First-principles data

| Compound | Symmetry | Theory | Remark | Result |
|---|---|---|---|---|
| Al2CO | P-6m2 | r²SCAN | - | volume of the conventional unit cell 41.72 Å³; number of atoms in the cell 4 |
| Pd2Cu5Ag | I4/mmm | r²SCAN | - | unit cell volume (Z = 2) 210.1 Å³; volume per atom 13.13 Å³ |
| Sr2Ga2O5 | Immm | MACE-MPA-0 (machine-learned potential) | - | unit cell volume 387.3 Å³; number of atoms in the cell 18 |
| Sr2HfTiO6 | Amm2 | MACE-MPA-0 (machine-learned potential) | - | unit cell volume (20 atoms) 268.7 Å³ |
| Ra4GaTe5 | C2/m | r²SCAN | - | cell volume V (Z = 4) 1838 Å³; volume per atom 45.95 Å³ |
| TaGe | Fm-3m | MS1 | - | conventional cell volume 139.7 Å³; number of formula units Z 4; volume per atom 17.46 Å³ |
| CsIF | I4/mmm | r2SCAN+rVV10 | - | conventional cell volume (12 atoms) 397.2 Å³; volume per atom 33.10 Å³ |
| LuSc5SiSe3S2 | Cm | PET-OMat-S (machine-learned potential) | - | volume of the unit cell 482.3 Å³; number of formula units Z 2; volume per atom 20.09 Å³ |
| Th2AgSi3 | P-6m2 | r²SCAN | - | cell volume V (6 atoms) 128.3 Å³ |
| RuNi3Cu4 | P-4m2 | PET-OMat-S (machine-learned potential) | - | cell volume V 93.90 Å³; number of atoms in the cell 8 |
| RuCo | R-3m | MACE-MPA-0 (machine-learned potential) | not the ground state | conventional cell volume (hexagonal axes) 75.52 Å³; number of atoms in the cell 6; volume per atom 12.59 Å³ |
| Al2S2Se | Imm2 | PBEsol | - | unit cell volume 222.4 Å³; number of atoms in the cell 10 |
| MgZnO2 | P3m1 | HSE06 | - | volume of the unit cell 47.48 Å³; number of formula units Z 1 |
| LiBGeO4 | I-4 | r²SCAN | - | cell volume (14 atoms) 139.7 Å³ |
| Ba3CaTi4O10 | I4/mmm | HISS | - | cell volume 496.6 Å³; number of formula units Z 2 |
| tetragonal BaTiO3 | - | MACE-MPA-0 (machine-learned potential) | - | cell volume (5 atoms) 67.17 Å³ |